DFT results

We ran r²SCAN on LaCu2Si2 (space group I4/mmm) and found that its magnetic moment per atom is 0.00 μB/atom. When LaAgTe2 (space group P21/c) is calculated with r2SCAN+rVV10 (remark: without LO-TO splitting), the highest phonon wavenumber at q = 0 (without LO–TO splitting) is 148 cm⁻¹. When C16H38Cl2CuN6O8 (space group P-1) is calculated with r2SCAN+rVV10, the magnitude of the Cl quadrupole coupling constant is 0.980 MHz and the highest pure quadrupole resonance frequency of chlorine is 0.528 MHz. When Y5GeBi4 (space group I4/m) is calculated with r2SCAN+rVV10, the bare intraband plasma frequency ħω_p is 2.98 eV, the lowest plasmon excitation energy is 14.86 eV, the solar absorptivity of the opaque material is 58 %, the T_lum (film thickness 10 nm) is 44 %, the spectral width of the hyperbolic regime is 0.00 eV and the mean interband ε″ (800–2500 nm) is 18. We ran r2SCAN with HSE06 band edges on interstitial Sc in delafossite AgScO2 (space group R-3m) and found that its zero-phonon line for hole capture in charge state +2 is 2.15 eV, its E_rel (h⁺ capture at q = +2) is 0.56 eV, its average phonon energy for hole capture in charge state +2 is 45 meV, its lower-bound Huang-Rhys factor for capture of a hole by the defect with charge +2 is 12.6, its classical hole capture barrier from the configuration coordinate diagram (initial charge +2) is 1.11 eV and its photoluminescence peak energy for radiative recombination of a valence-band hole with the defect in charge state +2 is 1.58 eV. When n-type conduction in ZnBeGe2N4 (space group I-4) is calculated with HSE06 with spin–orbit coupling, the maximum PF/τ at 300 K is 2.1 ×10¹⁰ W/(m K² s), the maximum PF/τ at 600 K is 5.9 ×10¹⁰ W/(m K² s) and the maximum PF/τ at 900 K is 11 ×10¹⁰ W/(m K² s). When Nd2HgO4 (space group C2/m) (at 300 K) is calculated with r²SCAN, the phonon frequency below which 50% of the heat is carried is 40 cm⁻¹ and the phonon frequency below which 90% of the heat is carried is 121 cm⁻¹. When Rh4Zn3Si (space group R-3m) is calculated with r²SCAN, the single-crystal elastic constant C11 is 338 GPa, the single-crystal elastic constant C12 is 159 GPa, the single-crystal elastic constant C13 is 137 GPa, the single-crystal elastic constant C33 is 371 GPa, the single-crystal elastic constant C44 is 87.1 GPa and the single-crystal elastic constant C14 is -11.0 GPa. We ran r²SCAN on Al6C3N2 (space group R-3m) and found that its dω/dP of the highest-frequency phonon is 4.9 cm-1/GPa, its mode Grüneisen parameter γ of the highest optical phonon is 1.02 and its bulk modulus is 177 GPa. We ran v2-sregTM on Ra2YBiO6 (space group C2/m) and found that its conduction-band effective mass is 0.40 m0. We ran r2SCAN+rVV10 with HSE06 band edges on Pm-3m LiTl(110) on I41/amd ZrSiO4(110) (remark: this method failed a lab check: a barrier's change between two metals on one substrate) and found that its φBn is 1.53 eV and its φBp is 4.96 eV. We ran GGA-PBEsol on rock-salt InSe (space group Fm-3m) (+2% uniaxial strain along [001]) and found that its min. optical phonon freq. at Γ (imag. as negative) is 70.56 cm⁻¹. When TlCu2AsCl6 (space group R-3) is calculated with r2SCAN+rVV10 shifted to the HSE06 gap, the direct absorption onset at α = 1 μm⁻¹ is 3.13 eV, the calculated E_onset − Eg is 0.09 eV, the direct absorption onset at α = 10 μm⁻¹ is 3.22 eV, the direct absorption coefficient at 589 nm is 0.00 per μm and the η_max of an ideal 0.5 μm thick solar cell (direct transitions only) is 3.2 %. When Nb2V3B6 (space group Cmmm) is calculated with r²SCAN, the Nb 4d projected DOS at the Fermi level (states/eV per Nb atom) is 0.47, the V 3d projected DOS at the Fermi level (states/eV per V atom) is 0.85 and the B 2p projected DOS at the Fermi level (states/eV per B atom) is 0.053. When Ac3MoN5 (space group I4/mcm) is calculated with r²SCAN, the mh* (ab plane) is 0.56 m0 and the c-axis hole effective mass is 19 m0. We ran GGA-PBEsol on Ti4CuZn (space group P4/mmm) and found that its min. optical phonon freq. at Γ (imag. as negative) is 115.7 cm⁻¹, its basal-plane resistivity due to electron-phonon scattering at 300 K is 59.32 μΩ·cm, its c-axis electron-phonon resistivity at 300 K is 84.26 μΩ·cm, its electron-phonon coupling constant λ is 0.501 and its electronic mean free path at T = 300 K is 3.016 nm. When substitutional Tb on the Zr site in ZrS2 (space group P63mc) is calculated with HSE (remark: further charges may be stable; 4f levels left out), the charge-state transition level (+1/-1) referenced to the VBM is 0.06 eV and the charge-state transition level (+1/-1) under the CBM is 1.72 eV. We ran r²SCAN on Ca3AuIn2 (space group P4/mmm) and found that its bare intraband plasma frequency ħω_p is 5.90 eV, its smallest principal Drude plasma energy ħω_p is 5.80 eV, its lowest plasmon excitation energy is 10.96 eV, its localized surface plasmon resonance quality factor −ε1/ε2 at 633 nm is 1.2, its solar absorptivity of the opaque material is 30 % and its T_lum (film thickness 10 nm) is 46 %. We ran HSE06 with spin–orbit coupling on n-type conduction in WAlB (space group Cmcm) and found that its maximum PF/τ at 300 K is 6.4 ×10¹⁰ W/(m K² s), its maximum PF/τ at 600 K is 16 ×10¹⁰ W/(m K² s) and its maximum PF/τ at 900 K is 21 ×10¹⁰ W/(m K² s). When Y2ScIn (space group P4/mmm) is calculated with r²SCAN, the Y 4d orbital occupancy per atom is 2.1, the Y 4d-band center vs. EF (occupied states) is -1.26 eV, the Sc 3d orbital occupancy per atom is 1.7, the Sc 3d-band center vs. EF (occupied states) is -0.91 eV, the In 5s orbital occupancy per atom is 1.2 and the In 5s-band center vs. EF (occupied states) is -5.74 eV. We ran GGA-PBEsol on a (010) slab of LaHS2 (space group P21/m) (13.2 Å thick layer) and found that its surface ionization potential is 5.59 eV. When Sn13Ge4 (space group Fd-3m) is calculated with r²SCAN, the E_f is 0.06 eV atom⁻¹. We ran r²SCAN on Ca2Pt3O8 (space group R-3m) (at 300 K) and found that its median mean free path of heat carriers is 120 nm, its median group velocity of heat-carrying phonons is 2.8 km/s and its thermal-conductivity-weighted median phonon lifetime is 38 ps. When TiRuRhTl (space group F-43m) is calculated with GGA-PBEsol, the cell volume per atom is 15.6 Å³/atom.